[r2SCAN meta-GGA] Sc3Mo4 in I4/mmm, (100) surface, 4.8 Å film: surface energy per unit area = 2.17 J/m²
[r2SCAN with HSE06 band edges] Mg₃Al₂Si₃O₁₂ in No. 230, phosphorus substituting for silicon (P_Si), in the growth that favours it most: defect formation energy E^f for a mid-gap Fermi level = -0.10 eV
[MACE-MPA-0 (machine-learned potential)] C15 NbCr₂ in No. 227, +1% biaxial strain in the (001) plane (remark: without LO-TO splitting): highest phonon wavenumber at q = 0 (without LO–TO splitting) = 298 cm⁻¹
[DFT (PBEsol)] SbTe2Se3 in Pm: formation energy per atom = -0.07 eV per atom